{"compound": "Hg6MgZnS6Se2", "space_group": "No. 8", "method": "DFT (LDA)", "volume of the conventional unit cell [Å³]": 782.6, "number of atoms in the cell": 32, "volume per atom [Å³]": 24.45}